First-principles data

DFT (r2SCAN) run on Y2NiIr2 intermetallic (space group C2/c) finished: states at the Fermi level = 0.68 per eV per atom
DFT (r2SCAN) run on Ca2Pt2Ga intermetallic (space group C2/c) finished: states at the Fermi level = 0.30 per eV per atom
DFT (r2SCAN) run on Fe4ZnGe (iron zinc germanide) (space group C2/m) finished: states at the Fermi level = 0.29 per eV per atom
DFT (r2SCAN) run on Pd5AgBi2 intermetallic (space group I4/mmm) finished: states at the Fermi level = 0.38 per eV per atom
DFT (r2SCAN) run on CaLaMgAl (space group F-43m) finished: states at the Fermi level = 0.41 per eV per atom
DFT (r2SCAN) run on CaLa2Sn9 intermetallic (space group P4/mmm) finished: states at the Fermi level = 0.56 per eV per atom
DFT (r2SCAN) run on CaLaPd5Ga2 intermetallic (space group P4/mmm) finished: states at the Fermi level = 0.31 per eV per atom
DFT (r2SCAN) run on NbNiRuGa intermetallic (space group I-4m2) finished: states at the Fermi level = 0.19 per eV per atom
DFT (r2SCAN) run on Ti4InC2Se (space group P-6m2) finished: states at the Fermi level = 0.26 per eV per atom
DFT (r2SCAN) run on Sr2NiScPO3 (space group P4/nmm) finished: states at the Fermi level = 0.18 per eV per atom
DFT (r2SCAN) run on MgNbCo2 intermetallic (space group P4/mmm) finished: states at the Fermi level = 0.42 per eV per atom
DFT (r2SCAN) run on Co5B16 (cobalt boride) (space group Pmma) finished: states at the Fermi level = 0.20 per eV per atom
DFT (r2SCAN) run on YMg6Ag2 intermetallic (space group P4/mmm) finished: states at the Fermi level = 0.44 per eV per atom
DFT (r2SCAN) run on V4Ni2N (vanadium nickel nitride) (space group Fd-3m) finished: states at the Fermi level = 0.63 per eV per atom
DFT (r2SCAN) run on BaAg4As3 (barium silver arsenide) (space group P4/mmm) finished: states at the Fermi level = 0.27 per eV per atom
DFT (r2SCAN) run on BaZn6Ge2 (barium zinc germanide) (space group P4/mmm) finished: states at the Fermi level = 0.22 per eV per atom
DFT (r2SCAN) run on SrY2CrN4 (space group Cmcm) finished: states at the Fermi level = 0.19 per eV per atom
DFT (r2SCAN) run on MgNbIr2 intermetallic (space group I4/mmm) finished: states at the Fermi level = 0.26 per eV per atom
DFT (r2SCAN) run on Y2GaGe (yttrium gallium germanide) (space group Amm2) finished: states at the Fermi level = 0.35 per eV per atom
DFT (r2SCAN) run on Li2Pr2Ge3 (lithium praseodymium germanide) (space group Cmcm) finished: states at the Fermi level = 0.16 per eV per atom
DFT (r2SCAN) run on Ca2Pd7ZnP3 (calcium palladium zinc phosphide) (space group I-4m2) finished: states at the Fermi level = 0.32 per eV per atom
DFT (r2SCAN) run on VMn3Ni12 (space group P4/mmm) finished: states at the Fermi level = 0.55 per eV per atom
DFT (r2SCAN) run on Cr5Rh6As (chromium rhodium arsenide) (space group Immm) finished: states at the Fermi level = 0.61 per eV per atom
DFT (r2SCAN) run on LaMg2In intermetallic (space group F-43m) finished: states at the Fermi level = 0.33 per eV per atom
DFT (r2SCAN) run on Y2Au3Al4Ge (yttrium gold aluminum germanide) (space group P-4m2) finished: states at the Fermi level = 0.34 per eV per atom
DFT (r2SCAN) run on BaZn2GaP (space group I4mm) finished: states at the Fermi level = 0.16 per eV per atom
DFT (r2SCAN) run on MgSn3 intermetallic (space group P6_3/mmc) finished: states at the Fermi level = 0.48 per eV per atom
r2SCAN+rVV10 run on La6As3PS2 (space group C2/m) finished: states at the Fermi level = 0.31 per eV per atom
DFT (r2SCAN) run on Ti2Pd3Pt intermetallic (space group Cmmm) finished: states at the Fermi level = 0.48 per eV per atom
DFT (r2SCAN) run on Pt2NiAl (space group Cmmm) finished: states at the Fermi level = 0.56 per eV per atom
r2SCAN+rVV10 run on SnNb4Se8 (tin niobium selenide) (space group C2/m) finished: states at the Fermi level = 0.48 per eV per atom
DFT (r2SCAN) run on Ba2YZn6 (space group P6/mmm) finished: states at the Fermi level = 0.80 per eV per atom